Calculated properties

According to HSE06 + SOC, electrons in the conduction band of In2P2O7 (P2_1/c, #14) has a thermoelectric power (TEP) at 600 K with doping of 1e+18 per cubic centimetre of -651 μV K⁻¹, a thermoelectric power (TEP) at 600 K with doping of 1e+19 per cubic centimetre of -453 μV K⁻¹, a thermoelectric power (TEP) at 600 K with doping of 1e+20 per cubic centimetre of -259 μV K⁻¹ and a thermoelectric power (TEP) at 600 K with doping of 1e+21 per cubic centimetre of -88 μV K⁻¹. According to HSE06 + SOC, electrons in the conduction band of MgNa2B4N4H20 (I4_1/a, #88) has a thermoelectric power (TEP) at 600 K with doping of 1e+18 per cubic centimetre of -612 μV K⁻¹, a thermoelectric power (TEP) at 600 K with doping of 1e+19 per cubic centimetre of -414 μV K⁻¹, a thermoelectric power (TEP) at 600 K with doping of 1e+20 per cubic centimetre of -223 μV K⁻¹ and a thermoelectric power (TEP) at 600 K with doping of 1e+21 per cubic centimetre of -61 μV K⁻¹. According to hybrid DFT (HSE06), electrons in the conduction band of PrKO2 (R-3m, #166) has a thermoelectric power (TEP) at 600 K with doping of 1e+18 per cubic centimetre of -638 μV K⁻¹, a thermoelectric power (TEP) at 600 K with doping of 1e+19 per cubic centimetre of -441 μV K⁻¹, a thermoelectric power (TEP) at 600 K with doping of 1e+20 per cubic centimetre of -247 μV K⁻¹ and a thermoelectric power (TEP) at 600 K with doping of 1e+21 per cubic centimetre of -90 μV K⁻¹. According to HSE06 + SOC, holes in Y6SeO12 (R-3) has a thermoelectric power (TEP) at 600 K with doping of 1e+18 per cubic centimetre of 822 μV K⁻¹, a thermoelectric power (TEP) at 600 K with doping of 1e+19 per cubic centimetre of 623 μV K⁻¹, a thermoelectric power (TEP) at 600 K with doping of 1e+20 per cubic centimetre of 425 μV K⁻¹ and a thermoelectric power (TEP) at 600 K with doping of 1e+21 per cubic centimetre of 228 μV K⁻¹. At the HSE06 + SOC level, electrons in the conduction band of SrGe2O5 (C2/c, #15) shows a thermoelectric power (TEP) at 600 K with doping of 1e+18 per cubic centimetre of -448 μV K⁻¹, a thermoelectric power (TEP) at 600 K with doping of 1e+19 per cubic centimetre of -254 μV K⁻¹ and a thermoelectric power (TEP) at 600 K with doping of 1e+20 per cubic centimetre of -94 μV K⁻¹. At the HSE06 + SOC level, electrons in SrCa2F6 (I4/mmm) shows a thermoelectric power (TEP) at 600 K with doping of 1e+18 per cubic centimetre of -512 μV K⁻¹, a thermoelectric power (TEP) at 600 K with doping of 1e+19 per cubic centimetre of -316 μV K⁻¹ and a thermoelectric power (TEP) at 600 K with doping of 1e+20 per cubic centimetre of -138 μV K⁻¹. At the r2SCAN + SOC level, p-type conduction in TiZr3Pb4O12 (Cm, #8) shows a thermoelectric power (TEP) at 600 K with doping of 1e+18 per cubic centimetre of 672 μV K⁻¹, a thermoelectric power (TEP) at 600 K with doping of 1e+19 per cubic centimetre of 474 μV K⁻¹, a thermoelectric power (TEP) at 600 K with doping of 1e+20 per cubic centimetre of 281 μV K⁻¹ and a thermoelectric power (TEP) at 600 K with doping of 1e+21 per cubic centimetre of 117 μV K⁻¹. According to r2SCAN + SOC, p-type conduction in CdAg2GeTe2Se2 (C2, #5) (remark: The undoped crystal's own electrons and holes change the coefficient by 10 μV/K or more up to 10¹⁹ per cm³ at 600 K and up to 10²⁰ at 900 K, and the second set's often at heavier doping and lower temperature too. Those values, of which some even have their sign reversed, hang on the gap, and on giving electrons and holes the same relaxation time. r2SCAN usually makes a gap too narrow. HSE06 gives these bands a gap of 0.67 eV) has a thermoelectric power (TEP) at 600 K with doping of 1e+18 per cubic centimetre of -64 μV K⁻¹, a thermoelectric power (TEP) at 600 K with doping of 1e+19 per cubic centimetre of 358 μV K⁻¹, a thermoelectric power (TEP) at 600 K with doping of 1e+20 per cubic centimetre of 234 μV K⁻¹ and a thermoelectric power (TEP) at 600 K with doping of 1e+21 per cubic centimetre of 107 μV K⁻¹. According to HSE06 + SOC, p-type conduction in K2LiN3H6 (P4_2/m, #84) (remark: The holes are so heavy that they may hop rather than move in bands, which the calculation assumes) has a thermoelectric power (TEP) at 600 K with doping of 1e+18 per cubic centimetre of 826 μV K⁻¹, a thermoelectric power (TEP) at 600 K with doping of 1e+19 per cubic centimetre of 627 μV K⁻¹, a thermoelectric power (TEP) at 600 K with doping of 1e+20 per cubic centimetre of 429 μV K⁻¹ and a thermoelectric power (TEP) at 600 K with doping of 1e+21 per cubic centimetre of 230 μV K⁻¹. At the HSE06 + SOC level, electrons in BiRuSe (P21/c) shows a thermoelectric power (TEP) at 600 K with doping of 1e+18 per cubic centimetre of -600 μV K⁻¹, a thermoelectric power (TEP) at 600 K with doping of 1e+19 per cubic centimetre of -406 μV K⁻¹, a thermoelectric power (TEP) at 600 K with doping of 1e+20 per cubic centimetre of -218 μV K⁻¹ and a thermoelectric power (TEP) at 600 K with doping of 1e+21 per cubic centimetre of -89 μV K⁻¹. At the r2SCAN + SOC level, electrons in the conduction band of Cu2Sr2O5 (Pbam, #55) (remark: The undoped crystal's own electrons and holes change the coefficient by 10 μV/K or more up to 10²¹ per cm³ at 300 K, up to 10²¹ at 600 K and up to 10²¹ at 900 K, and the second set's often at heavier doping and lower temperature too. Those values hang on the overlap, and on giving electrons and holes the same relaxation time. r2SCAN can close a real gap) shows a thermoelectric power (TEP) at 600 K with doping of 1e+18 per cubic centimetre of -26 μV K⁻¹, a thermoelectric power (TEP) at 600 K with doping of 1e+19 per cubic centimetre of -26 μV K⁻¹, a thermoelectric power (TEP) at 600 K with doping of 1e+20 per cubic centimetre of -28 μV K⁻¹ and a thermoelectric power (TEP) at 600 K with doping of 1e+21 per cubic centimetre of -35 μV K⁻¹. At the r2SCAN + SOC level, p-type conduction in GaLiAs2O7 (C2, #5) shows a thermoelectric power (TEP) at 600 K with doping of 1e+18 per cubic centimetre of 793 μV K⁻¹, a thermoelectric power (TEP) at 600 K with doping of 1e+19 per cubic centimetre of 595 μV K⁻¹, a thermoelectric power (TEP) at 600 K with doping of 1e+20 per cubic centimetre of 397 μV K⁻¹ and a thermoelectric power (TEP) at 600 K with doping of 1e+21 per cubic centimetre of 204 μV K⁻¹. According to r2SCAN + SOC, p-type conduction in Ti3La2BaO10 (Cmcm, #63) has a thermoelectric power (TEP) at 600 K with doping of 1e+18 per cubic centimetre of 791 μV K⁻¹, a thermoelectric power (TEP) at 600 K with doping of 1e+19 per cubic centimetre of 593 μV K⁻¹, a thermoelectric power (TEP) at 600 K with doping of 1e+20 per cubic centimetre of 395 μV K⁻¹ and a thermoelectric power (TEP) at 600 K with doping of 1e+21 per cubic centimetre of 202 μV K⁻¹. According to HSE06 + SOC, p-type conduction in BeCu2SiTe4 (I-42m, #121) has a thermoelectric power (TEP) at 600 K with doping of 1e+18 per cubic centimetre of 489 μV K⁻¹, a thermoelectric power (TEP) at 600 K with doping of 1e+19 per cubic centimetre of 304 μV K⁻¹, a thermoelectric power (TEP) at 600 K with doping of 1e+20 per cubic centimetre of 156 μV K⁻¹ and a thermoelectric power (TEP) at 600 K with doping of 1e+21 per cubic centimetre of 61 μV K⁻¹. According to r2SCAN + SOC, p-type conduction in Pt2PdZnO6 (Cmmm, #65) (remark: The undoped crystal's own electrons and holes change the coefficient by 10 μV/K or more up to 10¹⁹ per cm³ at 900 K, and the second set's often at heavier doping and lower temperature too. Those values hang on the gap, and on giving electrons and holes the same relaxation time. r2SCAN usually makes a gap too narrow. HSE06 gives these bands a gap of 2.18 eV) has a thermoelectric power (TEP) at 600 K with doping of 1e+18 per cubic centimetre of 727 μV K⁻¹, a thermoelectric power (TEP) at 600 K with doping of 1e+19 per cubic centimetre of 530 μV K⁻¹, a thermoelectric power (TEP) at 600 K with doping of 1e+20 per cubic centimetre of 332 μV K⁻¹ and a thermoelectric power (TEP) at 600 K with doping of 1e+21 per cubic centimetre of 132 μV K⁻¹. According to r2SCAN + SOC, holes in PbO (Pnma) has a thermoelectric power (TEP) at 600 K with doping of 1e+18 per cubic centimetre of 686 μV K⁻¹, a thermoelectric power (TEP) at 600 K with doping of 1e+19 per cubic centimetre of 488 μV K⁻¹, a thermoelectric power (TEP) at 600 K with doping of 1e+20 per cubic centimetre of 296 μV K⁻¹ and a thermoelectric power (TEP) at 600 K with doping of 1e+21 per cubic centimetre of 146 μV K⁻¹.